{"compound": "Ta5AlB2", "space_group": "I4/mcm", "method": "r2SCAN", "energy above hull [meV/atom]": 42, "cohesive energy [eV/atom]": 7.50, "states at Fermi level [per eV per atom]": 0.40, "unenhanced Sommerfeld coefficient [mJ/(mol K²)]": 7.52, "density [g/cm³]": 13.75, "formation energy with spin-orbit coupling [eV/atom]": -0.542}
{"compound": "Zr6RhCu5", "space_group": "Cmmm", "method": "r2SCAN", "energy above hull [meV/atom]": 57, "cohesive energy [eV/atom]": 5.15, "states at Fermi level [per eV per atom]": 0.76, "unenhanced Sommerfeld coefficient [mJ/(mol K²)]": 21.4, "density [g/cm³]": 7.72}
{"compound": "YCu2Ga5", "space_group": "Immm", "method": "r2SCAN", "energy above hull [meV/atom]": 73, "cohesive energy [eV/atom]": 3.57, "states at Fermi level [per eV per atom]": 0.24, "unenhanced Sommerfeld coefficient [mJ/(mol K²)]": 4.56, "density [g/cm³]": 7.05}
{"compound": "Ta4Ru5Rh", "space_group": "C2/m", "method": "r2SCAN", "energy above hull [meV/atom]": 5, "cohesive energy [eV/atom]": 7.31, "states at Fermi level [per eV per atom]": 0.44, "unenhanced Sommerfeld coefficient [mJ/(mol K²)]": 10.4, "density [g/cm³]": 14.42, "formation energy with spin-orbit coupling [eV/atom]": -0.445}
{"compound": "PdPtGa4", "space_group": "P4/mmm", "method": "r2SCAN", "energy above hull [meV/atom]": 13, "cohesive energy [eV/atom]": 4.05, "states at Fermi level [per eV per atom]": 0.35, "unenhanced Sommerfeld coefficient [mJ/(mol K²)]": 4.98, "density [g/cm³]": 9.26, "formation energy with spin-orbit coupling [eV/atom]": -0.526}
{"compound": "MnPd7P2", "space_group": "I4/mmm", "method": "r2SCAN", "energy above hull [meV/atom]": 16, "cohesive energy [eV/atom]": 4.38, "states at Fermi level [per eV per atom]": 0.41, "unenhanced Sommerfeld coefficient [mJ/(mol K²)]": 9.6, "density [g/cm³]": 9.50}
{"compound": "NiIr3", "space_group": "I4/mmm", "method": "r2SCAN", "energy above hull [meV/atom]": 58, "cohesive energy [eV/atom]": 6.46, "states at Fermi level [per eV per atom]": 0.88, "unenhanced Sommerfeld coefficient [mJ/(mol K²)]": 8.32, "density [g/cm³]": 19.55, "formation energy with spin-orbit coupling [eV/atom]": 0.034}
{"compound": "Y2Ru5Ga9", "space_group": "I4/mmm", "method": "r2SCAN", "energy above hull [meV/atom]": 0.0, "cohesive energy [eV/atom]": 4.65, "states at Fermi level [per eV per atom]": 0.18, "unenhanced Sommerfeld coefficient [mJ/(mol K²)]": 6.9, "density [g/cm³]": 8.64}
{"compound": "TiCo4In", "space_group": "F-43m", "method": "r2SCAN", "energy above hull [meV/atom]": 61, "cohesive energy [eV/atom]": 4.45, "states at Fermi level [per eV per atom]": 1.35, "unenhanced Sommerfeld coefficient [mJ/(mol K²)]": 19.14, "density [g/cm³]": 8.36}
{"compound": "Sc5Si3", "space_group": "I4/mcm", "measured": "Sc5Si3 (P63/mcm): density 3.299 g/cm³ (X-ray)", "method": "r2SCAN", "energy above hull [meV/atom]": 66, "cohesive energy [eV/atom]": 5.01, "states at Fermi level [per eV per atom]": 0.89, "unenhanced Sommerfeld coefficient [mJ/(mol K²)]": 16.72, "density [g/cm³]": 3.28}
{"compound": "Ba2AuGa4Al3", "space_group": "P-4m2", "method": "r2SCAN", "energy above hull [meV/atom]": 62, "cohesive energy [eV/atom]": 3.42, "states at Fermi level [per eV per atom]": 0.34, "unenhanced Sommerfeld coefficient [mJ/(mol K²)]": 8.0, "density [g/cm³]": 6.09, "formation energy with spin-orbit coupling [eV/atom]": -0.462}
{"compound": "hexagonal YPdAl", "space_group": "P-62m", "method": "r2SCAN", "energy above hull [meV/atom]": 16, "cohesive energy [eV/atom]": 4.84, "states at Fermi level [per eV per atom]": 0.66, "unenhanced Sommerfeld coefficient [mJ/(mol K²)]": 4.68, "density [g/cm³]": 6.19}